Computed values

DFT-PBEsol predicts that La₂PdCu [Amm2] has a volume of the unit cell of 194.6 Å³ and a number of formula units Z of 2.

DFT-PBEsol gives Co₅Cu₃ [R3̄m] a volume of the unit cell (hexagonal axes) of 257.7 Å³ and a number of formula units Z of 3.

HSEsol predicts that orthorhombic ZnSb [Pbca] has a volume of the unit cell (Z = 8) of 380.6 Å³ and a volume per atom of 23.79 Å³.

optPBE-vdW gives TaRh2Al3 [P4/mmm] a volume of the unit cell (6 atoms) of 88.11 Å³.

SevenNet-0 (machine-learned potential) predicts that BaTi₂PbO₆ [P4/mmm] has a volume of the unit cell of 128.3 Å³, a number of formula units Z of 1 and a volume per atom of 12.83 Å³.

DFT-r2SCAN predicts that Tm15H4O15F11 [P3m1] has a volume of the unit cell (Z = 1) of 549.0 Å³ and a volume per atom of 12.20 Å³.

DFT-r2SCAN predicts that Ca₃SeS₂ [P3̄m1] has a volume of the unit cell (Z = 1) of 144.5 Å³.

DFT-r2SCAN gives Ho6PtAu [Amm2] a volume of the unit cell (Z = 2) of 436.5 Å³ and a volume per atom of 27.28 Å³.

GFN1-xTB (tight binding) gives SnGe₃ [Cm] a volume of the unit cell of 627.0 Å³ and a number of atoms in the cell of 24.

DFT-r2SCAN gives Nb6AlSn [Pm-3] a volume of the unit cell of 144.0 Å³, a number of atoms in the cell of 8 and a volume per atom of 18.00 Å³.

DFT-r2SCAN gives Co₂HfSi₂ [I4/mmm] a volume of the unit cell of 130.4 Å³ and a number of atoms in the cell of 10.

PBE+D3 gives natisite-type Li₂TiGeO₅ a volume of the unit cell (Z = 2) of 194.0 Å³.

MACE-MPA-0 (machine-learned potential) predicts that Ti3Ir2Ga3 [P-62m] has a volume of the unit cell (8 atoms) of 125.7 Å³.

DFT (LDA) predicts that KLaTi₂O₆ [C2/m] has a volume of the unit cell (Z = 2) of 325.1 Å³.

r2SCAN+rVV10 gives BaPtBi₂ [P4/nmm] a volume of the unit cell of 248.7 Å³ and a number of formula units Z of 2.

DFT-r2SCAN predicts that Cr₄SnS₈ [F4̄3m] has a volume of the unit cell (52 atoms) of 1042 Å³.

r2SCAN+rVV10 gives YCuPb [P6₃/mmc] a volume of the unit cell of 133.6 Å³ and a number of atoms in the cell of 6.

DFT-r2SCAN gives Mn₂Co₂GeSi [P1] a volume of the unit cell of 223.2 Å³ and a number of formula units Z of 3.

DFT-PBE gives face-centered cubic elemental lead a volume of the unit cell of 128.8 Å³ and a number of atoms in the cell of 4.

DFT-PBEsol gives GaAl₆Sb₃As₄ [C2/m] a volume of the unit cell of 567.8 Å³ and a number of formula units Z of 2.

DFT-r2SCAN predicts that Cd₂BeO₃ [Pca2₁] has a volume of the unit cell (Z = 4) of 267.6 Å³ and a volume per atom of 11.15 Å³.

r2SCAN+rVV10 gives Gd₈Fe₈Br₃ [P3m1] a volume of the unit cell (Z = 1) of 433.6 Å³.

DFT-PBEsol gives TiSi2C3 [Imm2] a volume of the unit cell of 134.2 Å³ and a number of atoms in the cell of 12.

DFT-r2SCAN gives LaY3Au2 [P4/mmm] a volume of the unit cell (6 atoms) of 164.6 Å³.